PET-OMat-S (machine-learned potential) predicts that 2H-elemental silicon has a conventional cell volume of 81.68 Å³ and a number of atoms in the cell of 4.

DFT-PBEsol gives L12 TiPd3 (space group Pm-3m) a unit cell volume (4 atoms) of 57.84 Å³.

DFT-r2SCAN gives Fe2Co3Pd4 (space group C2/m) a cell volume of 237.9 Å³ and a number of atoms in the cell of 18.

r2SCAN+U gives Cr8O21 (space group P-1) a unit-cell volume (29 atoms) of 406.0 Å³.

MS0 predicts that MoGe2 (molybdenum digermanide) (space group #180) has a unit cell volume (9 atoms) of 133.7 Å³ and a volume per atom of 14.86 Å³.

SevenNet-0 (machine-learned potential) gives orthorhombic caesium lead bromide a cell volume (20 atoms) of 815.5 Å³.

DFT-PBEsol gives ZrY2Mg6 (space group #191) a cell volume of 215.7 Å³, a number of atoms in the cell of 9 and a volume per atom of 23.96 Å³.

r2SCAN+rVV10 gives BaS2 (space group C2/c) a cell volume V (Z = 4) of 350.4 Å³.

GAM predicts that InVO4 (space group Cmcm) has a volume of the unit cell of 342.6 Å³ and a number of atoms in the cell of 24.

DFT-r2SCAN predicts that CdRb2CsF5 (space group #71) has a volume of the conventional unit cell of 375.7 Å³ and a number of atoms in the cell of 18.

r2SCAN+rVV10 gives Rb4PoO (space group #63) a volume of the unit cell of 872.4 Å³ and a number of formula units Z of 4.

DFT (LDA) predicts that NbTaBaO6 (space group #8) has a volume of the conventional unit cell of 273.5 Å³ and a number of atoms in the cell of 18.

DFT-r2SCAN gives AlTaSc2C2 (space group #194) a volume of the conventional unit cell of 178.1 Å³ and a number of formula units Z of 2.

DFT-PBEsol predicts that Pb3GeS4 (space group #38) has a cell volume V (Z = 2) of 376.8 Å³.

PET-OMat-S (machine-learned potential) predicts that rutile MnF2 (space group P42/mnm) has a volume of the unit cell of 82.83 Å³ and a number of formula units Z of 2.

DFT-r2SCAN gives Ni3Cu3Sc5Mg (space group #44) a volume of the unit cell (24 atoms) of 384.3 Å³.